CaSi2O5 in P-1, triclinic; DFT-r2SCAN; % change in a per 1% change in cell volume 0.62; percent change in lattice parameter b per 1% change in volume 0.18; Δc/c0 in percent at a ΔV/V0 of 1% 0.26
Ga4SnSb2Te in I-42m; r2SCAN+rVV10; % change in a per 1% change in cell volume 0.33; Δc/c0 in percent at a ΔV/V0 of 1% 0.33
Al3NiEr3Ge2 in P-62m, hexagonal; DFT-r2SCAN; % change in a per 1% change in cell volume 0.37; Δc/c0 in percent at a ΔV/V0 of 1% 0.27
MnP-type RhSb; DFT-r2SCAN; % change in a per 1% change in cell volume 0.23; percent change in lattice parameter b per 1% change in volume 0.29; Δc/c0 in percent at a ΔV/V0 of 1% 0.48